compound	space group	theory	result
Cs2FeMoS4	Fddd	r²SCAN+rVV10	electron density of states mass 2.8 m_e; effective density of conduction states at 300 K 1.2e+20 per cm³; distance to the next conduction band of its spin 0.00 eV; distance to the conduction bottom of the other spin 0.52 eV; hole mass 1.5 m_e; hole density of states mass 1.8 m_e
InRbCsBr₃	Cmmm	r²SCAN+rVV10	electron density of states mass 2.7 m_e; effective density of conduction states at 300 K 1.1e+20 per cm³; distance to the next conduction band 1.68 eV; hole mass 0.53 m_e; hole density of states mass 2.3 m_e; effective density of valence states at 300 K 8.6e+19 per cm³
NiPbLi₂O₄	Imma	r²SCAN+U	electron density of states mass 0.45 m_e; effective density of conduction states at 300 K 7.5e+18 per cm³; distance to the next conduction band of its spin 1.40 eV; hole mass 2.1 m_e; hole density of states mass 6.6 m_e; effective density of valence states at 300 K 4.2e+20 per cm³
C₅H₅NOS	Pna2₁	r²SCAN+rVV10	electron density of states mass 8.1 m_e; effective density of conduction states at 300 K 5.8e+20 per cm³; distance to the next conduction band 0.00 eV; hole mass 7.4 m_e; hole density of states mass 6.0 m_e; effective density of valence states at 300 K 3.7e+20 per cm³
Er₂PbS₄	Pnma	DFT-r2SCAN	electron density of states mass 4.3 m_e; effective density of conduction states at 300 K 2.2e+20 per cm³; distance to the next conduction band 0.00 eV; hole mass 1.8 m_e; hole density of states mass 3.0 m_e; effective density of valence states at 300 K 1.3e+20 per cm³
K3MnCl5	I4/mcm	r²SCAN+U+rVV10	electron density of states mass 16 m_e; effective density of conduction states at 300 K 1.6e+21 per cm³; distance to the next conduction band of its spin 0.02 eV; hole mass 17 m_e; hole density of states mass 12 m_e; effective density of valence states at 300 K 1.1e+21 per cm³
NaRb₅O₂Se	P4/mmm	r²SCAN+rVV10	electron density of states mass 0.46 m_e; effective density of conduction states at 300 K 7.8e+18 per cm³; distance to the next conduction band 2.35 eV; hole mass 3.8 m_e; hole density of states mass 9.7 m_e; effective density of valence states at 300 K 7.5e+20 per cm³
MgCa₂RaSi₂O₈	P3̄	DFT-r2SCAN	electron density of states mass 0.39 m_e; effective density of conduction states at 300 K 6.2e+18 per cm³; distance to the next conduction band 0.71 eV; hole mass 3.8 m_e; hole density of states mass 5.7 m_e; effective density of valence states at 300 K 3.4e+20 per cm³
HoLa₂Na₃Se₆	C2/m	r²SCAN+rVV10	electron density of states mass 1.4 m_e; effective density of conduction states at 300 K 4e+19 per cm³; distance to the next conduction band 0.27 eV; hole mass 1.3 m_e; hole density of states mass 3.7 m_e; effective density of valence states at 300 K 1.8e+20 per cm³
PtPdTeO₆	P3̄1c	DFT-r2SCAN	electron density of states mass 4.9 m_e; effective density of conduction states at 300 K 2.7e+20 per cm³; distance to the next conduction band of its spin 0.20 eV; hole mass 4.3 m_e; hole density of states mass 14 m_e; effective density of valence states at 300 K 1.3e+21 per cm³
C₄H₈BF₄N₅	P1̄	r²SCAN+rVV10	electron density of states mass 9.4 m_e; effective density of conduction states at 300 K 7.2e+20 per cm³; distance to the next conduction band 0.20 eV; hole mass 4.6 m_e; hole density of states mass 9.4 m_e; effective density of valence states at 300 K 7.2e+20 per cm³
C₁₀H₁₈N₂NiO₈	P2₁/c	r²SCAN+rVV10	electron density of states mass 7.2 m_e; effective density of conduction states at 300 K 4.9e+20 per cm³; distance to the next conduction band of its spin 0.00 eV; distance to the conduction bottom of the other spin 0.30 eV; hole mass 2.0 m_e; hole density of states mass 2.4 m_e
zinc metavanadate (ZnV₂O₆)	P3̄1m	DFT-r2SCAN	electron density of states mass 8.0 m_e; effective density of conduction states at 300 K 5.7e+20 per cm³; distance to the next conduction band 0.01 eV; hole mass 1.3 m_e; hole density of states mass 7.5 m_e; effective density of valence states at 300 K 5.2e+20 per cm³
GdO₂	C2/m	DFT-r2SCAN	electron density of states mass 3.2 m_e; effective density of conduction states at 300 K 1.5e+20 per cm³; distance to the next conduction band of its spin 0.44 eV; hole mass 1.7 m_e; hole density of states mass 3.4 m_e; effective density of valence states at 300 K 1.5e+20 per cm³
MgCd2S3	Cmc21	DFT-r2SCAN	electron density of states mass 0.22 m_e; effective density of conduction states at 300 K 2.7e+18 per cm³; distance to the next conduction band 1.34 eV; hole mass 1.6 m_e; hole density of states mass 2.6 m_e; effective density of valence states at 300 K 1.1e+20 per cm³
Na₇O₂Br₃	I4/mmm	DFT-r2SCAN	electron density of states mass 0.34 m_e; effective density of conduction states at 300 K 5e+18 per cm³; distance to the next conduction band 1.32 eV; hole mass 6.3 m_e; hole density of states mass 9.0 m_e; effective density of valence states at 300 K 6.7e+20 per cm³